DFT results

When La4MnOS6 (space group No. 186) is calculated with DFT-LDA (remark: not the ground state), the net moment is 5.00 μB/formula unit.

When RaAg2GeS4 (space group No. 23) is calculated with r2SCAN+rVV10, the magnetic moment is 0.00 μB per formula unit.

We ran r2SCAN meta-GGA on NaCl-type lanthanum monoxide and found that its total magnetic moment is 0.00 μB/formula unit.

We ran HSE06+D3 on CuZnAuGeTe4 (space group No. 82) and found that its total spin moment per formula unit is 0.00 μB.

We ran optB88-vdW on TiVS2Se2 (space group No. 156) (remark: another spin order may be lower) and found that its magnetic moment is 0.82 μB/formula unit.

When LaYAl2O6 (space group Pmn21) is calculated with r2SCAN meta-GGA, the total spin moment is 0.00 μB/formula unit.

We ran r2SCAN meta-GGA on Ruddlesden-Popper Sr3Cr2O7 (space group No. 139) and found that its net moment per formula unit is 0.00 μB.

We ran r2SCAN meta-GGA on La4AlTe3 (space group No. 221) and found that its net magnetic moment is 0.00 μB per formula unit.